At the r²SCAN0 level, Sr23Hf4RuO32 [Cmmm] shows a magnetic moment of 0.00 μB per formula unit.

According to hybrid DFT (HSE06), GaAl4Sb5 [R3m] has a magnetic moment of 0.00 μB per formula unit.

At the r²SCAN+U level, Fe2(AsO4)(PO4) [P1] shows a magnetic moment of 0.00 μB per formula unit.

At the DFT (r2SCAN) level, AgMnMoO4 [Imma] (remark: another spin order may be lower) shows a magnetic moment of 6.00 μB per formula unit.

According to r²SCAN+rVV10, Rb2Ce2S5 [Cmce] has a magnetic moment of 0.00 μB per formula unit.

At the DFT (r2SCAN) level, CuMnS4 [P2_1/c] shows a magnetic moment of 4.1 μB per formula unit.

At the PBE+U level, CdFeCoF6 [C2/c] (remark: another spin order may be lower) shows a magnetic moment of 7.00 μB per formula unit.

According to DFT (r2SCAN), β-nickel monoaluminide has a magnetic moment of 0.00 μB per formula unit.

According to DFT (r2SCAN), Zr4PdZn [I422] has a magnetic moment of 0.00 μB per formula unit.

According to DFT-PBE, Ba3MgSi2 [P2_1/m] has a magnetic moment of 0.00 μB per formula unit.

At the DFT (LDA) level, Hf6Ta3Sn4C6 [P-3m1] shows a magnetic moment of 0.00 μB per formula unit.

According to DFT-PBE, fct PtFe has a magnetic moment of 3.28 μB per formula unit.

At the DFT (r2SCAN) level, TlF3 (thallium(III) fluoride) [I4/mcm] shows a magnetic moment of 0.00 μB per formula unit.

At the DFT (r2SCAN) level, K2AgP [Cmcm] shows a magnetic moment of 0.00 μB per formula unit.

At the rVV10 level, Ge2VAsS5 [P3m1] (remark: another spin order may be lower) shows a magnetic moment of 2.00 μB per formula unit.

At the DFT (LDA) level, WCl4 [C2/m] shows a magnetic moment of 0.00 μB per formula unit.

At the r²SCAN+rVV10 level, SrScAs [I4/mmm] shows a magnetic moment of 0.8 μB per formula unit.

According to DFT (LDA), Sr2MnFeO6 [P4/mmm] (remark: other calculations of this phase find no net moment) has a magnetic moment of 6.28 μB per formula unit.

At the r²SCAN+U level, BiCrGeO5 [Pbam] shows a magnetic moment of 0.00 μB per formula unit.

According to DFT-PBE, La4FeSb2Se10 [Pbcm] (remark: in its own antiferromagnetic order) has a magnetic moment of 0.00 μB per formula unit.

According to DFT (r2SCAN), TbMn2Al2C [P4/mmm] (remark: 4f moments left out) has a magnetic moment of 0.00 μB per formula unit.

According to OFR2, CeRu2As2 [I4/mmm] (remark: another spin order may be lower) has a magnetic moment of 0.79 μB per formula unit.

At the HSE06+D3 level, Be2TeSe [I-42d] shows a magnetic moment of 0.00 μB per formula unit.

At the PBE+U level, RbMnAlF6 [Imma] shows a magnetic moment of 0.00 μB per formula unit.